Calculated properties

trigonal CuMnOsO6 [P-31c] by r2SCAN+U → net magnetization 0.44 μB/atom
orthorhombic SrAg6O4 [Pnna] by DFT (r2SCAN) → effective electron mass in the b direction 0.80 m_0, conduction-band effective mass along a 1.1 m_0, electron effective mass along c 1.9 m_0
In3Se [Imm2] by r2SCAN+rVV10 → electric field gradient Vzz at Se 8.53 ×10²¹ V/m², asymmetry parameter η of the Se EFG tensor 0.76
orthorhombic Y3Cu [Pnma] by DFT (r2SCAN) → K0 49 GPa
orthorhombic HfZrCoNi [Amm2] by DFT (r2SCAN) → logarithmic volume derivative of the magnetic moment 4.05, bulk modulus of elasticity 146 GPa
orthorhombic Cu2FeSe4 [Imma] by DFT (r2SCAN) → electric field gradient Vzz at Fe 2.05 ×10²¹ V/m², asymmetry parameter η of the Fe EFG tensor 0.12
Fe8GaGe2 [Immm] by DFT (r2SCAN) → net magnetization 1.82 μB/atom
hexagonal Ce3CuGeS7 [P6_3] by hybrid DFT (HSE06) → theoretical bandgap 2.64 eV
Cs3NaAg2Si3Te9 [P213] by hybrid DFT (HSE06) → theoretical bandgap 2.22 eV
rhombohedral SrLaSbTe [R3m] by r2SCAN+rVV10 with HSE06 band edges → p-type limit of EF − EV 0.23 eV, n-type pinning energy below the conduction band minimum -0.20 eV
R-3 SbI3(0001) on a R-3m YOF(0001) substrate by r2SCAN+rVV10 with HSE06 band edges → valence band discontinuity ΔEv (positive if higher in SbI3) 1.22 eV, conduction band discontinuity ΔEc (positive if higher in SbI3) -3.25 eV
monoclinic NiRhBO5 [Cc] by DFT (r2SCAN) → convex hull distance ΔE_hull 169 meV per atom, cohesive energy per atom 5.13 eV per atom, density ρ 5.49 g/cm^3
CdZn4S3Te2 [Imm2] by Stillinger-Weber (force field) → K0 80 GPa
cubic Ca2NF [Fd-3m] by DFT (r2SCAN) → dE_g/dT due to thermal expansion at 300 K -0.16 meV/K, implicit (lattice dilation) part of the zero-point bandgap correction -25 meV, implicit (lattice dilation) shift of Eg at 300 K from its static-lattice value -54 meV
erniggliite (Tl2SnAs2S6) by r2SCAN + spin-orbit coupling (remark: The undoped crystal's own electrons and holes change the coefficient by 10 μV/K or more up to 10¹⁸ per cm³ at 900 K, and the second set's often at heavier doping and lower temperature too. Those values hang on the gap, and on giving electrons and holes the same relaxation time. r2SCAN usually makes a gap too narrow. HSE06 gives these bands a gap of 1.64 eV) → intrinsic Seebeck coefficient at 900 K -355 uV/K
trigonal KUPuBr6 [P-31c] by r2SCAN+U → convex hull distance ΔE_hull 37 meV per atom, density ρ 4.65 g/cm^3